Calculated properties

PdAgAl2 [#123] by r2SCAN meta-GGA -> energy above hull (E_hull) 66 meV/atom, cohesive energy 4.00 eV/atom, total density of states (TDOS) at EF 0.20 per eV per atom, unrenormalized Sommerfeld coefficient γ0 1.88 mJ/(mol K²), density 7.38 g cm⁻³
Mg4Ir7Si6 [#229] by r2SCAN meta-GGA -> energy above hull (E_hull) 74 meV/atom, cohesive energy 5.65 eV/atom, total density of states (TDOS) at EF 0.43 per eV per atom, unrenormalized Sommerfeld coefficient γ0 17.2 mJ/(mol K²), density 10.63 g cm⁻³, spin-orbit-corrected formation energy per atom -0.656 eV/atom
Sc4NiZnGa2 [R-3m] by r2SCAN meta-GGA -> energy above hull (E_hull) 27 meV/atom, cohesive energy 4.05 eV/atom, total density of states (TDOS) at EF 0.47 per eV per atom, unrenormalized Sommerfeld coefficient γ0 8.88 mJ/(mol K²), density 5.16 g cm⁻³
Ta5Fe [P4/mmm] by r2SCAN meta-GGA -> energy above hull (E_hull) 38 meV/atom, cohesive energy 7.41 eV/atom, total density of states (TDOS) at EF 0.85 per eV per atom, unrenormalized Sommerfeld coefficient γ0 12.06 mJ/(mol K²), density 15.75 g cm⁻³, spin-orbit-corrected formation energy per atom -0.007 eV/atom
Sc6MnPt5 [#71] by r2SCAN meta-GGA -> energy above hull (E_hull) 26 meV/atom, cohesive energy 5.77 eV/atom, total density of states (TDOS) at EF 0.54 per eV per atom, unrenormalized Sommerfeld coefficient γ0 15.4 mJ/(mol K²), density 9.98 g cm⁻³, spin-orbit-corrected formation energy per atom -1.097 eV/atom
Mn4Rh8Ga3Ge [#166] by r2SCAN meta-GGA -> energy above hull (E_hull) 0.0 meV/atom, cohesive energy 4.98 eV/atom, total density of states (TDOS) at EF 0.24 per eV per atom, unrenormalized Sommerfeld coefficient γ0 9.1 mJ/(mol K²), density 10.07 g cm⁻³
Zr5SnP2 [I4/mcm] by r2SCAN meta-GGA -> energy above hull (E_hull) 0.0 meV/atom, cohesive energy 5.91 eV/atom, total density of states (TDOS) at EF 0.80 per eV per atom, unrenormalized Sommerfeld coefficient γ0 14.96 mJ/(mol K²), density 6.71 g cm⁻³, spin-orbit-corrected formation energy per atom -1.105 eV/atom
TiTaCo2 [#225] by r2SCAN meta-GGA -> energy above hull (E_hull) 19 meV/atom, cohesive energy 5.81 eV/atom, total density of states (TDOS) at EF 0.87 per eV per atom, unrenormalized Sommerfeld coefficient γ0 8.20 mJ/(mol K²), density 10.36 g cm⁻³, spin-orbit-corrected formation energy per atom -0.292 eV/atom
Cu2RhF6 [#58] by r2SCAN meta-GGA -> energy above hull (E_hull) 88 meV/atom, cohesive energy 3.73 eV/atom, total density of states (TDOS) at EF 0.38 per eV per atom, unrenormalized Sommerfeld coefficient γ0 8.10 mJ/(mol K²), density 4.95 g cm⁻³
CaAu6Zn2 [#191] by r2SCAN meta-GGA -> energy above hull (E_hull) 100 meV/atom, cohesive energy 3.15 eV/atom, total density of states (TDOS) at EF 0.36 per eV per atom, unrenormalized Sommerfeld coefficient γ0 7.56 mJ/(mol K²), density 11.83 g cm⁻³, spin-orbit-corrected formation energy per atom -0.325 eV/atom
Au8InGe2 [#12] by r2SCAN meta-GGA -> energy above hull (E_hull) 94 meV/atom, cohesive energy 3.37 eV/atom, total density of states (TDOS) at EF 0.28 per eV per atom, unrenormalized Sommerfeld coefficient γ0 7.4 mJ/(mol K²), density 15.12 g cm⁻³, spin-orbit-corrected formation energy per atom 0.044 eV/atom
Ni2IrPdSi2 [#99] by r2SCAN meta-GGA -> energy above hull (E_hull) 18 meV/atom, cohesive energy 5.57 eV/atom, total density of states (TDOS) at EF 0.33 per eV per atom, unrenormalized Sommerfeld coefficient γ0 4.74 mJ/(mol K²), density 10.59 g cm⁻³, spin-orbit-corrected formation energy per atom -0.586 eV/atom
Al5Si [#65] by r2SCAN meta-GGA -> energy above hull (E_hull) 96 meV/atom, cohesive energy 3.68 eV/atom, total density of states (TDOS) at EF 0.36 per eV per atom, unrenormalized Sommerfeld coefficient γ0 5.10 mJ/(mol K²), density 2.91 g cm⁻³
LaNi6Al6 [#71] by r2SCAN meta-GGA -> energy above hull (E_hull) 121 meV/atom, cohesive energy 4.63 eV/atom, total density of states (TDOS) at EF 0.56 per eV per atom, unrenormalized Sommerfeld coefficient γ0 17.3 mJ/(mol K²), density 6.03 g cm⁻³
Sr2PdGe3 [#69] by r2SCAN meta-GGA -> energy above hull (E_hull) 0.0 meV/atom, cohesive energy 3.97 eV/atom, total density of states (TDOS) at EF 0.36 per eV per atom, unrenormalized Sommerfeld coefficient γ0 5.10 mJ/(mol K²), density 5.64 g cm⁻³
cubic monostrontium ruthenate (SrRuO3) by r2SCAN meta-GGA -> energy above hull (E_hull) 26 meV/atom, cohesive energy 5.35 eV/atom, total density of states (TDOS) at EF 0.23 per eV per atom, unrenormalized Sommerfeld coefficient γ0 2.75 mJ/(mol K²), density 6.43 g cm⁻³; vs lab value: SrRuO3 (Pnma): Sommerfeld coefficient 33 mJ/(mol K²); SrRuO3 (orthorhombic perovskite, Pnma): density 6518 kg/m³